DFT results

GaIrSe3 (space group P21/m) by r2SCAN+rVV10 -> electric field gradient (EFG) Vzz at gallium nuclei 10.3 ×10²¹ V/m², η of the EFG at Ga 0.68, Ga quadrupolar coupling constant CQ (absolute value) 42.8 MHz, highest-frequency Ga NQR line 23.0 MHz
BaHo2Te4 (space group Pnma) by r2SCAN+rVV10 -> formation energy -1.83 eV per atom
Ca2AuZn2As3 (space group P63/mmc) by DFT-HSE06 -> calculated Eg^SOC 0.00 eV
Sm2O2Te (space group I4/mmm) by DFT-r2SCAN -> mean atoms-in-molecules (AIM) charge on Sm 2.07 e, mean atoms-in-molecules (AIM) charge on O -1.39 e, mean atoms-in-molecules (AIM) charge on Te -1.35 e